With DFT (r2SCAN), we obtain for trigonal barium strontium oxide Ba2SrO3 in P-3m1 a mean electron mass of 0.53 m_e.